Calculated properties

- BiN2F3 in P21/m: r2SCAN+rVV10 shifted to the HSE06 gap principal refractive index at 589 nm (axis inclined 21° to c) 1.55, refractive index along the b axis at 589 nm 1.59, real part of the refractive index at 589 nm with the electric field 17° off the a axis 1.69
- VSeSN3Cl2 in P-1, triclinic: LAK (remark: doubtful: it includes the strain energy of another functional's geometry) E_form -0.36 eV atom⁻¹